Cs<sub>2</sub>As<sub>4</sub>O<sub>7</sub> (space group C2) | r²SCAN | E<sub>form</sub> -1.5 eV atom⁻¹
NiAg<sub>2</sub>Al (space group F-43m) | DFT-LDA | E<sub>form</sub> -0.1 eV atom⁻¹
YCuAs<sub>2</sub> (space group P4/nmm) | DFT-LDA | E<sub>form</sub> -0.9 eV atom⁻¹
alpha-cadmium diphosphide | r²SCAN | E<sub>form</sub> -0.2 eV atom⁻¹
Cr<sub>5</sub>MnAs<sub>2</sub> (space group P-4m2), spin-restricted | GGA-PBE | E<sub>form</sub> 0.0 eV atom⁻¹
RbLiLu2O4 (space group R3m) | r²SCANh | E<sub>form</sub> -3.0 eV atom⁻¹
K2Si5S11 (space group P1) | r²SCAN+rVV10 | E<sub>form</sub> -0.9 eV atom⁻¹
KBa2NPo (space group Cmcm) | r²SCAN+rVV10 | E<sub>form</sub> -1.0 eV atom⁻¹